First-principles data

formula	symmetry	method	result	observed
FrReO<sub>4</sub>	I4<sub>1</sub>/a	r2SCAN meta-GGA	electron mass (in the ab plane) 2.2 m_e; electron mass (along c) 7.7 m_e	-
C<sub>11</sub>H<sub>15</sub>N<sub>3</sub>O<sub>4</sub>S	P-1	r²SCAN+rVV10	electron mass (at 3° from a) 3.2 m_e; electron mass (at 12° from b) 34 m_e	-
Na<sub>5</sub>AuP<sub>2</sub>	P6<sub>3</sub>/mmc	r2SCAN meta-GGA	electron mass (in the ab plane) 0.55 m_e; electron mass (along c) 0.31 m_e	-
SnSe<sub>2</sub>	I-42d	r²SCAN+rVV10	electron mass (in the ab plane) 0.23 m_e; electron mass (along c) 0.26 m_e	SnSe2 (P-3m1): electron mass 0.4 m_e (single crystal, effective mass, n-type, uncertainty 0.2); SnSe2 (trigonal, P-3m1): electron mass 0.4 m_e
V<sub>2</sub>Co<sub>2</sub>GaSb	I-42d	r2SCAN meta-GGA	electron mass (in the ab plane) 0.53 m_e; electron mass (along c) 1.4 m_e	-
Cu<sub>2</sub>Mg<sub>7</sub>O<sub>9</sub>	P-1	r2SCAN meta-GGA	electron mass (at 33° from c) 4.3 m_e; electron mass (at 23° from the normal to the ac plane) 6.3 m_e; electron mass (at 29° from the normal to the bc plane) 37 m_e	-
C26H38N4O8P2	P-1	r²SCAN+rVV10	electron mass (at 25° from [101]) 3.8 m_e; electron mass (at 5° from [10−1]) 9.3 m_e; electron mass (at 4° from the normal to the ac plane) 45 m_e	-
C7H16AgN3O4	P-1, no. 2	r²SCAN+rVV10	electron mass (at 4° from b) 24 m_e	-
CuP<sub>4</sub>S<sub>3</sub>Br	P-1	r²SCAN+rVV10	electron mass (at 16° from b) 2.2 m_e; electron mass (at 13° from the normal to the bc plane) 3.7 m_e; electron mass (at 14° from the normal to the ab plane) 6.7 m_e	-
Cs<sub>3</sub>Sc<sub>3</sub>PaSe<sub>8</sub>	R-3m	r²SCAN+rVV10	electron mass (in the ab plane) 0.71 m_e; electron mass (along c) 0.72 m_e	-
NpHIBr	R3m	r²SCAN+rVV10	electron mass (in the ab plane) 13 m_e; electron mass (along c) 20 m_e	-
Cs2LaPuS4	P2/m	r²SCAN+rVV10	electron mass (along b) 3.1 m_e; electron mass (at 10° from [101]) 22 m_e	-